According to PET-OMat-S (machine-learned potential), intermetallic VFePt2 in P4/mmm, No. 123 has an elastic constant C44 of 120.8 GPa, a Poisson's ratio (Hill average) of 0.182, a longitudinal speed of sound in a polycrystal of 4.294 km/s, a transverse speed of sound in a polycrystal of 2.677 km/s and an elastic Debye temperature of 364.8 K. At the HSE06 with spin–orbit coupling level, BaPtS2 in Cmcm shows a undoped carriers of each sign (600 K) of 1.8e+16 per cm³ and a undoped carriers of each sign (900 K) of 7.3e+17 per cm³. According to r²SCAN, the (0 0 1) surface plane of ScGeTe in P4/nmm, No. 129 has a surface energy of 0.23 J/m². At the r²SCAN+rVV10 with HSE06 band edges level, substitutional lithium on the cadmium site in Cd2ZnSe2S in Cmc21, No. 36 (remark: further charges may be stable) shows a unpaired electrons (charge 0) of 1 and a unpaired electrons (charge -1) of 0.00. According to r²SCAN+rVV10, thallium copper palladium chloride (TlCuPdCl6) in C2, No. 5 has a sizes of spin moments (with spin-orbit coupling, Cu) of 0.58 μB and a sizes of spin moments (with spin-orbit coupling, Pd) of 0.52 μB. According to r²SCAN shifted to the HSE06 gap, cesium lithium plutonium oxide (Cs2Li2PuO6) in R-3m, No. 166 has a theoretical onset above band gap of 1.13 eV, an onset of direct absorption at 10 per μm of 3.70 eV, a direct absorption at 589 nm of 0.00 per μm and an efficiency of an ideal solar cell 0.5 μm thick by direct absorption of 3.0 %. At the r²SCAN level, barium niobium oxide (Ba3Nb2O7) in I4/mmm, No. 139 shows a rms displacement along one axis at 0 K (Ba) of 0.036 Å, a rms displacement along one axis at 0 K (Nb) of 0.031 Å and a rms displacement along one axis at 0 K (O) of 0.058 Å. According to HSE06 with spin–orbit coupling, electrons in CaAlSiO4F in C2/c has a Seebeck coefficient at 600 K (doping 1e+18 per cm³) of -488 μV/K, a Seebeck coefficient at 600 K (doping 1e+19 per cm³) of -293 μV/K and a Seebeck coefficient at 600 K (doping 1e+20 per cm³) of -120 μV/K.